Computed values

DFT-r2SCAN gives SmBS3 in Pna21 (remark: 4f levels left out) an energy above hull of 0.0 meV/atom and a density of 4.30 g/cm³.

DFT-r2SCAN gives Ca3Y3N5 in P-1 an energy above hull of 91 meV/atom, a cohesive energy of 5.28 eV/atom and a density of 4.08 g/cm³.